Simulation summary

## sperrylite (platinum diarsenide)
r²SCAN0 results
unit cell volume (12 atoms): 211.1 Å³

## cubic Cd1 Co1 In1 Ni1 (F-43m)
r2SCAN results
remark: not the ground state; doubtful
unit cell volume (Z = 4): 244.9 Å³

## MgZrO3 (R3c)
MACE-MPA-0 (machine-learned potential) results
unit cell volume (hexagonal axes, 30 atoms): 358.4 Å³

## tetragonal Al1 In1 Se2 (I4/mcm)
HSE06 results
unit cell volume: 418.1 Å³
number of formula units Z: 4

## rhombohedral Al3 Ni1 Ti2 (R-3m)
PET-OMat-S (machine-learned potential) results
unit cell volume (hexagonal axes, 18 atoms): 269.4 Å³
volume per atom: 14.96 Å³

## orthorhombic N2 Si1 Sn1 (Ima2)
r2SCAN results
unit cell volume: 202.2 Å³
number of formula units Z: 4

## rorisite (CaFCl) (P4/nmm)
PBEsol results
unit cell volume: 100.0 Å³
number of formula units Z: 2
volume per atom: 16.67 Å³

## TiNbGe2 (Amm2)
LDA results
unit cell volume: 128.0 Å³
number of formula units Z: 2

## rhombohedral Bi1 La2 O6 Ti1 (R3)
SevenNet-0 (machine-learned potential) results
unit cell volume (hexagonal axes): 486.5 Å³
number of atoms in the cell: 30

## hexagonal diamond Sn (P63/mmc)
PBE+D3(BJ) results
unit cell volume (4 atoms): 141.4 Å³

## rhombohedral Ba1 Cl6 Te1 (R-3)
r²SCAN+rVV10 results
unit cell volume (hexagonal axes): 732.0 Å³
number of atoms in the cell: 24

## Zn2OSe (I-42d)
HSE06 results
unit cell volume (16 atoms): 266.2 Å³

## tetragonal Co1 Fe3 Ni1 Pt1 (P4mm)
EAM (force field) results
remark: doubtful: it relaxed to a cell whose proportions differ from the given one's by over 8%
unit cell volume (6 atoms): 69.42 Å³

## rhombohedral K4 Pu1 S8 U3 (R-3m)
r²SCAN+rVV10 results
unit cell volume (hexagonal axes): 1276 Å³
number of atoms in the cell: 48
volume per atom: 26.59 Å³

## Mg2Rh6N (Fm-3m)
r2SCAN results
unit cell volume (36 atoms): 484.6 Å³

## tetragonal C1 Hf1 N1 Nb1 (P4/mmm)
SevenNet-l3i5 (machine-learned potential) results
unit cell volume: 46.31 Å³
number of formula units Z: 1

## GaAlSe3 (Pmn21)
MACE-MPA-0+D3(BJ) (machine-learned potential) results
unit cell volume: 258.5 Å³
number of formula units Z: 2

## trigonal Al1 Ga1 N2 (P3m1)
PBEsol results
unit cell volume (4 atoms): 43.70 Å³
volume per atom: 10.93 Å³

## trigonal C4 Si2 Ta1 W1 (P3m1)
SevenNet-0 (machine-learned potential) results
unit cell volume: 95.91 Å³
number of atoms in the cell: 8

## triclinic Ba1 Ca3 F8 O6 W2 (P1)
PET-OMAD-S (machine-learned potential) results
unit cell volume: 285.3 Å³
number of formula units Z: 1

## hexagonal Se36 Sn1 W17 (P-6m2)
r²SCAN+rVV10 results
unit cell volume (54 atoms): 1134 Å³
volume per atom: 21.00 Å³

## triclinic Al2 Ga1 In1 N3 Sb1 (P1)
r2SCAN results
unit cell volume (16 atoms): 249.8 Å³

## Bi2TaAsO8 (P2/c)
SevenNet-l3i5+D3(BJ) (machine-learned potential) results
unit cell volume (24 atoms): 362.1 Å³
volume per atom: 15.09 Å³

## hexagonal C2 Ga1 Si1 Ta4 (P-6m2)
r2SCAN results
unit cell volume: 111.6 Å³
number of formula units Z: 1
volume per atom: 13.95 Å³

## orthorhombic Ge3 O8 Zr1 (Cmmm)
MACE-MPA-0 (machine-learned potential) results
unit cell volume: 254.3 Å³
number of formula units Z: 2

## orthorhombic As1 Be2 I1 (Pmmn)
r²SCAN+rVV10 results
unit cell volume: 171.8 Å³
number of formula units Z: 2
volume per atom: 21.48 Å³

## monoclinic Al2 Mo1 O5 (C2/m)
r2SCAN results
unit cell volume (96 atoms): 1046 Å³
volume per atom: 10.90 Å³

## B32 LiIn
PBE0 results
unit cell volume (16 atoms): 314.6 Å³

## orthorhombic Pb1 Si7 (Amm2)
PBEsol results
unit cell volume: 352.2 Å³
number of atoms in the cell: 16

## orthorhombic Al1 Si1 Sr2 (Amm2)
r2SCAN results
unit cell volume (8 atoms): 244.4 Å³

## YTiPt4Al2 (P-6m2)
PET-OMat-S (machine-learned potential) results
unit cell volume (Z = 1): 140.8 Å³

## trigonal S4 Se4 Ta1 Ti3 (P3m1)
GFN1-xTB (tight binding) results
remark: doubtful: it relaxed to a cell whose proportions differ from the given one's by over 8%
unit cell volume: 215.5 Å³
number of atoms in the cell: 12